Computed values

crystal & space group & system & functional & remark & result \\
\hline
Al$_5$O$_3$N$_3$ & Pmm2, #25 & electrons & HSE06 + spin-orbit coupling & - & thermoelectric power (TEP) at 300 K with doping of 1e+18 per cubic centimetre -421 uV/K; thermoelectric power (TEP) at 300 K with doping of 1e+19 per cubic centimetre -230 uV/K; thermoelectric power (TEP) at 300 K with doping of 1e+20 per cubic centimetre -88 uV/K; thermoelectric power (TEP) at 300 K with doping of 1e+21 per cubic centimetre -35 uV/K \\
Cu$_2$CdGeSe$_3$S & Cm, #8 & electrons & HSE06 + spin-orbit coupling & - & thermoelectric power (TEP) at 300 K with doping of 1e+18 per cubic centimetre -226 uV/K; thermoelectric power (TEP) at 300 K with doping of 1e+19 per cubic centimetre -79 uV/K; thermoelectric power (TEP) at 300 K with doping of 1e+20 per cubic centimetre -29 uV/K \\
IrSbTe & P2$_1$3, #198 & holes & r²SCAN + spin-orbit coupling & The undoped crystal's own electrons and holes change the coefficient by 10 μV/K or more up to 10¹⁸ per cm³ at 900 K, and the second set's often at heavier doping and lower temperature too. Those values hang on the gap, and on giving electrons and holes the same relaxation time. r2SCAN usually makes a gap too narrow. HSE06 gives these bands a gap of 1.22 eV & thermoelectric power (TEP) at 300 K with doping of 1e+18 per cubic centimetre 559 uV/K; thermoelectric power (TEP) at 300 K with doping of 1e+19 per cubic centimetre 364 uV/K; thermoelectric power (TEP) at 300 K with doping of 1e+20 per cubic centimetre 190 uV/K; thermoelectric power (TEP) at 300 K with doping of 1e+21 per cubic centimetre 69 uV/K \\
ordered Cd$_{0.2}$Zn$_{0.8}$O & I$\bar{4}$m2, #119 & holes & HSE06 + spin-orbit coupling & - & thermoelectric power (TEP) at 300 K with doping of 1e+18 per cubic centimetre 662 uV/K; thermoelectric power (TEP) at 300 K with doping of 1e+19 per cubic centimetre 465 uV/K; thermoelectric power (TEP) at 300 K with doping of 1e+20 per cubic centimetre 274 uV/K; thermoelectric power (TEP) at 300 K with doping of 1e+21 per cubic centimetre 106 uV/K \\
Zn$_2$GeSiAs$_4$ & I$\bar{4}$, #82 & holes & r²SCAN + spin-orbit coupling & The undoped crystal's own electrons and holes change the coefficient by 10 μV/K or more up to 10¹⁸ per cm³ at 900 K, and the second set's often at heavier doping and lower temperature too. Those values hang on the gap, and on giving electrons and holes the same relaxation time. r2SCAN usually makes a gap too narrow. HSE06 gives these bands a gap of 1.34 eV & thermoelectric power (TEP) at 300 K with doping of 1e+18 per cubic centimetre 420 uV/K; thermoelectric power (TEP) at 300 K with doping of 1e+19 per cubic centimetre 242 uV/K; thermoelectric power (TEP) at 300 K with doping of 1e+20 per cubic centimetre 109 uV/K; thermoelectric power (TEP) at 300 K with doping of 1e+21 per cubic centimetre 41 uV/K \\
WMo$_3$Te$_6$Se$_2$ & P$\bar{6}$m2, #187 & electrons & r²SCAN + spin-orbit coupling & The undoped crystal's own electrons and holes change the coefficient by 10 μV/K or more up to 10¹⁸ per cm³ at 600 K and up to 10¹⁹ at 900 K, and the second set's often at heavier doping and lower temperature too. Those values hang on the gap, and on giving electrons and holes the same relaxation time. r2SCAN usually makes a gap too narrow & thermoelectric power (TEP) at 300 K with doping of 1e+18 per cubic centimetre -444 uV/K; thermoelectric power (TEP) at 300 K with doping of 1e+19 per cubic centimetre -247 uV/K; thermoelectric power (TEP) at 300 K with doping of 1e+20 per cubic centimetre -66 uV/K \\
MgGa$_2$GeN$_4$ & I$\bar{4}$2m, #121 & electrons & r²SCAN + spin-orbit coupling & - & thermoelectric power (TEP) at 300 K with doping of 1e+18 per cubic centimetre -294 uV/K; thermoelectric power (TEP) at 300 K with doping of 1e+19 per cubic centimetre -121 uV/K; thermoelectric power (TEP) at 300 K with doping of 1e+20 per cubic centimetre -32 uV/K \\
Mg2Ta2O7 & P-1 & electrons & r²SCAN + spin-orbit coupling & - & thermoelectric power (TEP) at 300 K with doping of 1e+18 per cubic centimetre -615 uV/K; thermoelectric power (TEP) at 300 K with doping of 1e+19 per cubic centimetre -418 uV/K; thermoelectric power (TEP) at 300 K with doping of 1e+20 per cubic centimetre -235 uV/K; thermoelectric power (TEP) at 300 K with doping of 1e+21 per cubic centimetre -106 uV/K \\
LiNbO3-type magnesium titanate & - & holes & r²SCAN + spin-orbit coupling & - & thermoelectric power (TEP) at 300 K with doping of 1e+18 per cubic centimetre 691 uV/K; thermoelectric power (TEP) at 300 K with doping of 1e+19 per cubic centimetre 493 uV/K; thermoelectric power (TEP) at 300 K with doping of 1e+20 per cubic centimetre 298 uV/K; thermoelectric power (TEP) at 300 K with doping of 1e+21 per cubic centimetre 128 uV/K \\
rocksalt calcium sulfide & Fm$\bar{3}$m, #225 & electrons & HSE06 + spin-orbit coupling & - & thermoelectric power (TEP) at 300 K with doping of 1e+18 per cubic centimetre -496 uV/K; thermoelectric power (TEP) at 300 K with doping of 1e+19 per cubic centimetre -300 uV/K; thermoelectric power (TEP) at 300 K with doping of 1e+20 per cubic centimetre -124 uV/K; thermoelectric power (TEP) at 300 K with doping of 1e+21 per cubic centimetre -31 uV/K \\
Cd2Os(CN)6 & P-31m, no. 162 & p-type carriers & r²SCAN + spin-orbit coupling & - & thermoelectric power (TEP) at 300 K with doping of 1e+18 per cubic centimetre 527 uV/K; thermoelectric power (TEP) at 300 K with doping of 1e+19 per cubic centimetre 331 uV/K; thermoelectric power (TEP) at 300 K with doping of 1e+20 per cubic centimetre 158 uV/K; thermoelectric power (TEP) at 300 K with doping of 1e+21 per cubic centimetre 67 uV/K \\
ordered PtSe$_{0.25}$S$_{0.75}$ & P$\bar{4}$m2, #115 & electrons & HSE06 + spin-orbit coupling & - & thermoelectric power (TEP) at 300 K with doping of 1e+18 per cubic centimetre -533 uV/K; thermoelectric power (TEP) at 300 K with doping of 1e+19 per cubic centimetre -340 uV/K; thermoelectric power (TEP) at 300 K with doping of 1e+20 per cubic centimetre -170 uV/K; thermoelectric power (TEP) at 300 K with doping of 1e+21 per cubic centimetre -49 uV/K \\
strontium carbide Sr$_2$C$_3$ & Fdd2, #43 & electrons & r²SCAN + spin-orbit coupling & The undoped crystal's own electrons and holes change the coefficient by 10 μV/K or more up to 10¹⁸ per cm³ at 900 K, and the second set's often at heavier doping and lower temperature too. Those values hang on the gap, and on giving electrons and holes the same relaxation time. r2SCAN usually makes a gap too narrow. HSE06 gives these bands a gap of 1.70 eV & thermoelectric power (TEP) at 300 K with doping of 1e+18 per cubic centimetre -644 uV/K; thermoelectric power (TEP) at 300 K with doping of 1e+19 per cubic centimetre -446 uV/K; thermoelectric power (TEP) at 300 K with doping of 1e+20 per cubic centimetre -253 uV/K; thermoelectric power (TEP) at 300 K with doping of 1e+21 per cubic centimetre -82 uV/K \\
Sr2MgBi2 & Cmc21 & holes & HSE06 + spin-orbit coupling & - & thermoelectric power (TEP) at 300 K with doping of 1e+18 per cubic centimetre 371 uV/K; thermoelectric power (TEP) at 300 K with doping of 1e+19 per cubic centimetre 196 uV/K; thermoelectric power (TEP) at 300 K with doping of 1e+20 per cubic centimetre 76 uV/K \\
Ba$_3$SrSi$_8$O$_8$N$_8$ & P1, #1 & holes & HSE06 + spin-orbit coupling & - & thermoelectric power (TEP) at 300 K with doping of 1e+18 per cubic centimetre 596 uV/K; thermoelectric power (TEP) at 300 K with doping of 1e+19 per cubic centimetre 398 uV/K; thermoelectric power (TEP) at 300 K with doping of 1e+20 per cubic centimetre 202 uV/K; thermoelectric power (TEP) at 300 K with doping of 1e+21 per cubic centimetre 60 uV/K \\
AgHgAsS$_3$ & Cc, #9 & holes & r²SCAN + spin-orbit coupling & - & thermoelectric power (TEP) at 300 K with doping of 1e+18 per cubic centimetre 602 uV/K; thermoelectric power (TEP) at 300 K with doping of 1e+19 per cubic centimetre 405 uV/K; thermoelectric power (TEP) at 300 K with doping of 1e+20 per cubic centimetre 222 uV/K; thermoelectric power (TEP) at 300 K with doping of 1e+21 per cubic centimetre 86 uV/K \\
strontium calcium hafnium oxide SrCaHf$_2$O$_6$ & Imm2, #44 & electrons & r²SCAN + spin-orbit coupling & - & thermoelectric power (TEP) at 300 K with doping of 1e+18 per cubic centimetre -463 uV/K; thermoelectric power (TEP) at 300 K with doping of 1e+19 per cubic centimetre -268 uV/K; thermoelectric power (TEP) at 300 K with doping of 1e+20 per cubic centimetre -103 uV/K; thermoelectric power (TEP) at 300 K with doping of 1e+21 per cubic centimetre -35 uV/K \\
α-strontium metatantalate & - & electrons & HSE06 + spin-orbit coupling & - & thermoelectric power (TEP) at 300 K with doping of 1e+18 per cubic centimetre -541 uV/K; thermoelectric power (TEP) at 300 K with doping of 1e+19 per cubic centimetre -344 uV/K; thermoelectric power (TEP) at 300 K with doping of 1e+20 per cubic centimetre -163 uV/K; thermoelectric power (TEP) at 300 K with doping of 1e+21 per cubic centimetre -54 uV/K \\
barium lutetium oxide Ba$_2$Lu$_2$O$_5$ & P4/mmm, #123 & electrons & r²SCAN + spin-orbit coupling & - & thermoelectric power (TEP) at 300 K with doping of 1e+18 per cubic centimetre -446 uV/K; thermoelectric power (TEP) at 300 K with doping of 1e+19 per cubic centimetre -253 uV/K; thermoelectric power (TEP) at 300 K with doping of 1e+20 per cubic centimetre -92 uV/K; thermoelectric power (TEP) at 300 K with doping of 1e+21 per cubic centimetre -22 uV/K \\
mercury gold fluoride HgAu$_2$F$_8$ & P4/mcc, #124 & electrons & r²SCAN + spin-orbit coupling & - & thermoelectric power (TEP) at 300 K with doping of 1e+18 per cubic centimetre -537 uV/K; thermoelectric power (TEP) at 300 K with doping of 1e+19 per cubic centimetre -340 uV/K; thermoelectric power (TEP) at 300 K with doping of 1e+20 per cubic centimetre -157 uV/K \\
Na$_2$HPO$_3$ (sodium phosphite) & P2$_1$/c, #14 & holes & r²SCAN + spin-orbit coupling & The holes are so heavy that they may hop rather than move in bands, which the calculation assumes & thermoelectric power (TEP) at 300 K with doping of 1e+18 per cubic centimetre 755 uV/K; thermoelectric power (TEP) at 300 K with doping of 1e+19 per cubic centimetre 557 uV/K; thermoelectric power (TEP) at 300 K with doping of 1e+20 per cubic centimetre 360 uV/K; thermoelectric power (TEP) at 300 K with doping of 1e+21 per cubic centimetre 176 uV/K \\
ordered CdTe$_{0.5}$Se$_{0.5}$ & I$\bar{4}$2d, #122 & holes & HSE06 + spin-orbit coupling & - & thermoelectric power (TEP) at 300 K with doping of 1e+18 per cubic centimetre 469 uV/K; thermoelectric power (TEP) at 300 K with doping of 1e+19 per cubic centimetre 280 uV/K; thermoelectric power (TEP) at 300 K with doping of 1e+20 per cubic centimetre 124 uV/K; thermoelectric power (TEP) at 300 K with doping of 1e+21 per cubic centimetre 36 uV/K \\
CaO2 & C2/c & electrons & HSE06 + spin-orbit coupling & - & thermoelectric power (TEP) at 300 K with doping of 1e+18 per cubic centimetre -756 uV/K; thermoelectric power (TEP) at 300 K with doping of 1e+19 per cubic centimetre -557 uV/K; thermoelectric power (TEP) at 300 K with doping of 1e+20 per cubic centimetre -360 uV/K; thermoelectric power (TEP) at 300 K with doping of 1e+21 per cubic centimetre -170 uV/K \\
Ga$_3$AsS$_3$ & Cm, #8 & holes & r²SCAN + spin-orbit coupling & - & thermoelectric power (TEP) at 300 K with doping of 1e+18 per cubic centimetre 555 uV/K; thermoelectric power (TEP) at 300 K with doping of 1e+19 per cubic centimetre 358 uV/K; thermoelectric power (TEP) at 300 K with doping of 1e+20 per cubic centimetre 172 uV/K; thermoelectric power (TEP) at 300 K with doping of 1e+21 per cubic centimetre 35 uV/K \\
AgF (silver fluoride) & Pm$\bar{3}$m, #221 & holes & r²SCAN + spin-orbit coupling & The undoped crystal's own electrons and holes change the coefficient by 10 μV/K or more up to 10²¹ per cm³ at 300 K, up to 10²¹ at 600 K and up to 10²¹ at 900 K, and the second set's often at heavier doping and lower temperature too. Those values, of which some even have their sign reversed, hang on the overlap, and on giving electrons and holes the same relaxation time. r2SCAN can close a real gap. HSE06 gives these bands a gap of 1.18 eV & thermoelectric power (TEP) at 300 K with doping of 1e+18 per cubic centimetre -22 uV/K; thermoelectric power (TEP) at 300 K with doping of 1e+19 per cubic centimetre -18 uV/K; thermoelectric power (TEP) at 300 K with doping of 1e+20 per cubic centimetre 29 uV/K; thermoelectric power (TEP) at 300 K with doping of 1e+21 per cubic centimetre 135 uV/K \\
pyrite-type palladium diarsenide & - & electrons & r²SCAN + spin-orbit coupling & The undoped crystal's own electrons and holes change the coefficient by 10 μV/K or more up to 10²¹ per cm³ at 300 K, up to 10²¹ at 600 K and up to 10²¹ at 900 K, and the second set's often at heavier doping and lower temperature too. Those values, of which some even have their sign reversed, hang on the overlap, and on giving electrons and holes the same relaxation time. r2SCAN can close a real gap. HSE06 gives these bands no gap & thermoelectric power (TEP) at 300 K with doping of 1e+18 per cubic centimetre 12 uV/K; thermoelectric power (TEP) at 300 K with doping of 1e+19 per cubic centimetre 12 uV/K; thermoelectric power (TEP) at 300 K with doping of 1e+20 per cubic centimetre 9 uV/K; thermoelectric power (TEP) at 300 K with doping of 1e+21 per cubic centimetre -20 uV/K \\
rhombohedral samarium oxyfluoride & - & electrons & r²SCAN + spin-orbit coupling & - & thermoelectric power (TEP) at 300 K with doping of 1e+18 per cubic centimetre -652 uV/K; thermoelectric power (TEP) at 300 K with doping of 1e+19 per cubic centimetre -454 uV/K; thermoelectric power (TEP) at 300 K with doping of 1e+20 per cubic centimetre -256 uV/K; thermoelectric power (TEP) at 300 K with doping of 1e+21 per cubic centimetre -72 uV/K \\
chalcopyrite silver gallium selenide & I$\bar{4}$2d, #122 & holes & r²SCAN + spin-orbit coupling & The undoped crystal's own electrons and holes change the coefficient by 10 μV/K or more up to 10¹⁸ per cm³ at 900 K, and the second set's often at heavier doping and lower temperature too. Those values hang on the gap, and on giving electrons and holes the same relaxation time. r2SCAN usually makes a gap too narrow. HSE06 gives these bands a gap of 1.41 eV & thermoelectric power (TEP) at 300 K with doping of 1e+18 per cubic centimetre 436 uV/K; thermoelectric power (TEP) at 300 K with doping of 1e+19 per cubic centimetre 251 uV/K; thermoelectric power (TEP) at 300 K with doping of 1e+20 per cubic centimetre 126 uV/K; thermoelectric power (TEP) at 300 K with doping of 1e+21 per cubic centimetre 63 uV/K \\
chromium tungsten oxide CrW$_3$O$_{12}$ & P1, #1 & holes & r²SCAN + spin-orbit coupling & - & thermoelectric power (TEP) at 300 K with doping of 1e+18 per cubic centimetre 710 uV/K; thermoelectric power (TEP) at 300 K with doping of 1e+19 per cubic centimetre 512 uV/K; thermoelectric power (TEP) at 300 K with doping of 1e+20 per cubic centimetre 319 uV/K; thermoelectric power (TEP) at 300 K with doping of 1e+21 per cubic centimetre 158 uV/K \\
lutetium tungsten oxide Lu$_2$WO$_6$ & P2/c, #13 & electrons & r²SCAN + spin-orbit coupling & The electrons are so heavy that they may hop rather than move in bands, which the calculation assumes & thermoelectric power (TEP) at 300 K with doping of 1e+18 per cubic centimetre -708 uV/K; thermoelectric power (TEP) at 300 K with doping of 1e+19 per cubic centimetre -510 uV/K; thermoelectric power (TEP) at 300 K with doping of 1e+20 per cubic centimetre -313 uV/K; thermoelectric power (TEP) at 300 K with doping of 1e+21 per cubic centimetre -130 uV/K \\
AgInSeS & I2$_1$2$_1$2$_1$, #24 & electrons & HSE06 + spin-orbit coupling & - & thermoelectric power (TEP) at 300 K with doping of 1e+18 per cubic centimetre -240 uV/K; thermoelectric power (TEP) at 300 K with doping of 1e+19 per cubic centimetre -86 uV/K; thermoelectric power (TEP) at 300 K with doping of 1e+20 per cubic centimetre -24 uV/K \\
Ge$_7$Si$_{25}$ & P1, #1 & electrons & HSE06 + spin-orbit coupling & - & thermoelectric power (TEP) at 300 K with doping of 1e+18 per cubic centimetre -495 uV/K; thermoelectric power (TEP) at 300 K with doping of 1e+19 per cubic centimetre -300 uV/K; thermoelectric power (TEP) at 300 K with doping of 1e+20 per cubic centimetre -124 uV/K; thermoelectric power (TEP) at 300 K with doping of 1e+21 per cubic centimetre -35 uV/K \\